Computed values

## FeCoSe<sub>2</sub> (P-4m2, No. 115)
r²SCAN+rVV10 results
magnetic moment: 0.00 μB/formula unit

## RhCrGe (Ima2, No. 46)
DFT-PBE results
magnetic moment: 0.00 μB/formula unit